Calculated properties

PBEsol+DMFT run on MgTi2Pt2 [P4/mbm], (100) surface, 3.8 Å film finished: Sommerfeld coefficient γ = 24.065 mJ/(mol K²)
r2SCAN+rVV10 run on orthorhombic Sb [Imm2] finished: convex hull distance ΔE_hull = 143 meV/atom, cohesion energy = 2.65 eV/atom, N(E_F) = 0.19 per eV per atom, γ_band = 0.45 mJ/(mol K²), density ρ = 5.98 g/cm^3, formation enthalpy with spin-orbit coupling = 0.144 eV/atom [lab value: Sb (R-3m): cohesive energy 264.4 kJ/mol; Sb (alpha (grey), rhombohedral, R-3m): density 6.68 g/cm³ (298 K); Sb (amorphous, IV, explosive): formation enthalpy 2.54 kcal/mol (298 K, relative to crystalline Sb III); Sb (rhombohedral, R-3m): Sommerfeld coefficient 0.105 mJ/(mol K²)]
DFT-r2SCAN run on tetragonal Ru2AlB2 [I4/mmm] finished: convex hull distance ΔE_hull = 96 meV/atom, cohesion energy = 6.13 eV/atom, N(E_F) = 0.27 per eV per atom, γ_band = 3.25 mJ/(mol K²), density ρ = 7.78 g/cm^3
DFT-r2SCAN run on monoclinic Rh2Ir3Cu [C2/c] finished: convex hull distance ΔE_hull = 59 meV/atom, cohesion energy = 5.99 eV/atom, N(E_F) = 1.16 per eV per atom, γ_band = 16.38 mJ/(mol K²), density ρ = 17.05 g/cm^3, formation enthalpy with spin-orbit coupling = 0.023 eV/atom